Simulation summary

Ti4ZnGa5 in P4/m by r2SCAN -> R at λ = 450 nm 48 %, R at λ = 550 nm 49 %, R at λ = 633 nm 51 %, R at λ = 650 nm 51 %
C16H4AgCl4N8 in I4_1/a by r²SCAN+rVV10 -> R at λ = 450 nm 6 %, R at λ = 550 nm 16 %, R at λ = 633 nm 24 %, R at λ = 650 nm 24 %
La8GeSb3Te4 in R-3m by r²SCAN+rVV10 -> R at λ = 450 nm 32 %, R at λ = 550 nm 33 %, R at λ = 633 nm 29 %, R at λ = 650 nm 28 %
Fe6IrPt in P4/mmm by r2SCAN -> R at λ = 450 nm 52 %, R at λ = 550 nm 54 %, R at λ = 633 nm 58 %, R at λ = 650 nm 59 %
BaMg8Al4 in I4/mmm by r2SCAN -> R at λ = 450 nm 77 %, R at λ = 550 nm 77 %, R at λ = 633 nm 77 %, R at λ = 650 nm 77 %
BaCu2P4 in Fddd by r2SCAN -> R at λ = 450 nm 42 %, R at λ = 550 nm 43 %, R at λ = 633 nm 40 %, R at λ = 650 nm 40 %
CaAg2AlS4 in I-42m by r2SCAN -> R at λ = 450 nm 22 %, R at λ = 550 nm 19 %, R at λ = 633 nm 15 %, R at λ = 650 nm 14 %
YPd2Zn5 in Immm by r2SCAN -> R at λ = 450 nm 57 %, R at λ = 550 nm 74 %, R at λ = 633 nm 80 %, R at λ = 650 nm 81 %
ThCu2Sn2 in P4/nmm by r2SCAN -> R at λ = 450 nm 53 %, R at λ = 550 nm 56 %, R at λ = 633 nm 56 %, R at λ = 650 nm 55 %
CoRh2InB in P4/mmm by r2SCAN -> R at λ = 450 nm 48 %, R at λ = 550 nm 57 %, R at λ = 633 nm 61 %, R at λ = 650 nm 61 %
Na2HgPb in F-43m by r2SCAN -> R at λ = 450 nm 61 %, R at λ = 550 nm 70 %, R at λ = 633 nm 58 %, R at λ = 650 nm 56 %
Zr2Nb2Ru in I4/mmm by r2SCAN -> R at λ = 450 nm 56 %, R at λ = 550 nm 58 %, R at λ = 633 nm 59 %, R at λ = 650 nm 59 %
Zr2Ir3PtSi4 in P-4m2 by r2SCAN -> R at λ = 450 nm 48 %, R at λ = 550 nm 47 %, R at λ = 633 nm 52 %, R at λ = 650 nm 53 %
TaPd5Cu2 in I4/mmm by r2SCAN -> R at λ = 450 nm 60 %, R at λ = 550 nm 61 %, R at λ = 633 nm 62 %, R at λ = 650 nm 62 %
Ni2Rh5Pt in I4/mmm by r2SCAN -> R at λ = 450 nm 74 %, R at λ = 550 nm 77 %, R at λ = 633 nm 79 %, R at λ = 650 nm 79 %
VW2Mo in Fm-3m by r2SCAN -> R at λ = 450 nm 54 %, R at λ = 550 nm 56 %, R at λ = 633 nm 57 %, R at λ = 650 nm 57 %